formula, symmetry, case, functional, remark, result
Mg4TeSe3, #160, "Al dopant on a Mg site, 3a site at (0, 0, 0)", HSE06, further charges may be stable, (+/0) charge transition level above the VBM 2.39 eV; donor ionization energy (+/0) 0.06 eV
HgZnS2, Pmc21, -, HSE06, -, electronic contribution to the dielectric constant 6.17; refraction index 2.48; double refraction 0.054; below-bandgap Fresnel reflectance 0.182; electronic polarizability 13.6 Å³ per formula unit
Ga2Se3, #109, "(110) surface plane, top layer half a layer of Ga2Se2, then Se, from the bulk band edges", HSE06, -, surface EA 3.23 eV
Ba2InTiS5, #36, for T = 600 K, r2SCAN+rVV10, -, third-order force as a percentage of the second-order force for classical thermal displacements 28; percentage contribution of four-phonon processes to the scattering of heat-carrying phonons 15; percentage contribution of tunneling to thermal conductivity 24